DFT results

When cubic CuMn2NiSb2 (F-43m, cubic) is calculated with r2SCAN, the maximum local magnetic moment is 4.17 Bohr magnetons, the μ_0M_s is 0.98 T, the absolute spin polarisation at the Fermi level is 99 % and the energy of the lowest non-ferromagnetic order relative to the ferromagnetic state is 20 meV per magnetic atom. When rhombohedral Au4BaMg2Zn (R-3m, rhombohedral) is calculated with r2SCAN, the unscreened Drude plasma energy is 4.62 eV, the minimum unscreened plasma energy over polarizations is 2.70 eV, the localised surface plasmon Q factor (−ε1/ε2) for 633 nm light is 0.46, the solar absorptance αs (opaque) is 32 %, the visible transmittance T_vis at a film thickness of 10 nm is 19 % and the hyperbolic bandwidth is 0.00 eV. When V4In3 (P6/mmm) (on the lattice of Ti4In3) is calculated with MACE-MPA-0 (machine-learned potential), the lowest optical phonon frequency at Γ (imaginary shown as negative) is -40.44 cm⁻¹. We ran r²SCAN+rVV10 on monoclinic K2S6Sc2Sn (C2/m, monoclinic) (at 300 kelvin) and found that its lattice thermal conductivity κL of an individual 100 nm crystallite along the a axis is 2.4 W m-1 K-1, its lattice thermal conductivity κL of an individual 100 nm crystallite along the b axis is 2.3 W m-1 K-1 and its lattice thermal conductivity along the c axis within a single 100 nm grain is 1.2 W m-1 K-1. We ran WC on Cs3MoO3H3 (R3) (-1% uniaxial strain along [1-100]) (remark: doubtful) and found that its hole effective mass (harmonic mean over directions) is 9.219 m_0. We ran rev-vdW-DF2 on monoclinic FeI3In (C2/m, monoclinic) and found that its magnetic moment per atom is 0.80 μB per atom. When In4AsP3 (Amm2) is calculated with r²SCAN+rVV10, the energy separation between the two highest valence bands is 0.00 eV. We ran r2SCAN on Ti2IrRhCo2Al2 (P-4m2) and found that its magnetic moment per atom is 0.25 μB per atom.